DFT results

2H-MoSSe in P63mc, sheet, 4 layers by LDA -> cleavage energy 0.40 J/m2
ordered Ga0.8Al0.2Sb in Imm2, no. 44 by MACE-MPA-0 (machine-learned potential) -> bulk elastic modulus 50 GPa
Fe2Pt in Fd-3m by r2SCAN -> volume 13.0 Å³ per atom
BaMgTe2 in Pnma, La on Ba's site, in the growth that favours it most by r2SCAN+rVV10 with HSE06 band edges -> formation energy at the VBM for charge state +1 -1.41 eV, formation energy at the VBM for charge state 0 0.52 eV, formation energy at the VBM for charge state -1 2.88 eV
B2 VRu in Pm-3m by r2SCAN -> Drude plasma energy ħΩ_p 6.60 eV, √⟨v_F²⟩ 4.81 ×10⁵ m/s, ρλ 5.82 ×10⁻¹⁶ Ω m², degree of spin polarization of the current 48 %
AuV in P21/m, no. 11 by WC (remark: doubtful) -> density of states within about 0.2 eV of the Fermi energy 0.810 states/eV per atom, Fermi velocity averaged over the Fermi surface 3.107 10⁵ m/s
Au2Ca4Rh in R-3m, no. 166 by r2SCAN -> CIELAB lightness L* 85, color coordinate a* -2, CIELAB yellow-blue coordinate b* 0.00, CIELAB chroma 2
ScSe1−xAsx (x = 0.5) in Fm-3m, no. 225, random solid solution by r2SCAN -> average Sc–Se nearest-neighbor distance 2.77 Å, average Sc–As nearest-neighbor distance 2.70 Å
Ag2SeTe3Y2 in Cm, no. 8 by r2SCAN+rVV10 -> second-order elastic constant C11 98.9 GPa, second-order elastic constant C12 17.1 GPa, second-order elastic constant C13 37.6 GPa, second-order elastic constant C22 92.9 GPa, second-order elastic constant C23 42.5 GPa, second-order elastic constant C33 68.5 GPa
AlFe3Y2 in P63/mmc, no. 194 by r2SCAN -> ρ × λ (worst axis) 28.4 ×10⁻¹⁶ Ω m²
SrAgAs in P63/mmc by r2SCAN -> conduction-band effective mass 0.03 mₑ
10H-zinc sulfide, (21-30)-oriented surface, top layer ZnS (out of Zn3S3), then half a plane of Zn4S4, Zn2S2 (out of Zn3S3) and Zn3S3, from the bulk band edges by r2SCAN -> surface ionization potential (IP) 6.34 eV; vs experiment: ZnS (phase not stated): surface ionisation energy 7.5 eV (photothreshold)
defect chalcopyrite Al2CdTe4, point defect Si_Al, crystallographic site 2b, atomic coordinates (0, 0, 0.5) by HSE06 -> (+/0) level relative to the valence band maximum 1.84 eV, (+/0) level's depth below the conduction band minimum 0.74 eV, (0/-) level relative to the valence band maximum 1.97 eV, (0/-) level's depth below the conduction band minimum 0.60 eV
ordered Hg0.5Zn0.5O in R-3m, no. 166, point defect V_O by the study of a defect in DD-RSH-CAM (with r2SCAN+rVV10's lattice and size correction) -> donor level below the CBM (DD-RSH-CAM) 1.47 eV, depth of the deepest anion vacancy level from the nearest band edge (DD-RSH-CAM) 1.47 eV
Nb3B2 in P4/mbm by r2SCAN -> r2SCAN λ⟨ω²⟩ with spin-orbit correction where applied 305 meV², α²F-weighted log-average phonon energy from r2SCAN, including any correction for SOC 32.1 meV
sulvanite Cu3NbTe4 in P-43m, no. 215, point defect Cu_i by r2SCAN+rVV10 with HSE06 band edges -> (+/0) level relative to the valence band maximum 1.23 eV, (+/0) level's depth below the conduction band minimum 0.29 eV